cubic La3Pd6Zn2 (Im-3m) by r2SCAN → electrons outside the atoms per formula unit 0.02
tetragonal CuScY2 (P4mm) by r2SCAN → electrons outside the atoms per formula unit 0.06
Y3Zr2N4 (P-3m1) by r2SCAN+rVV10 → electrons outside the atoms per formula unit 0.25
cubic Ca8N4Se (F-43m) by r2SCAN → electrons outside the atoms per formula unit 0.95
cubic Gd3Ni6Si2 (Im-3m) by r2SCAN → electrons outside the atoms per formula unit 0.11
rhombohedral As3La8NP3 (R-3m) by r2SCAN+rVV10 → electrons outside the atoms per formula unit 0.19
tetragonal Sc5Zr4 (I4/mmm) by r2SCAN → electrons outside the atoms per formula unit 0.31
monoclinic CuY5 (C2/m) by r2SCAN → electrons outside the atoms per formula unit 0.43
orthorhombic Ca6Cu2Sn (Immm) by r2SCAN → electrons outside the atoms per formula unit 1.05
Mg6ZnSb (Amm2) by r2SCAN → electrons outside the atoms per formula unit 2.60
Sc20Si12C (P2/m) by r2SCAN → electrons outside the atoms per formula unit 0.47
LaY2 (C2/m) by r2SCAN → electrons outside the atoms per formula unit 0.21
monoclinic Ca6F3N2O (C2/m) by r2SCAN → electrons outside the atoms per formula unit 0.29
hexagonal InY3 (P6_3/mmc) by r2SCAN → electrons outside the atoms per formula unit 0.27
La4MgNi (F-43m) by r2SCAN → electrons outside the atoms per formula unit 0.11
BaSr2CaAu (P4/mmm) by r2SCAN → electrons outside the atoms per formula unit 0.16
Sc12Ni6In (Im-3) by r2SCAN → electrons outside the atoms per formula unit 0.96
tetragonal CuHf4Ir (P4/mmm) by r2SCAN → electrons outside the atoms per formula unit 0.26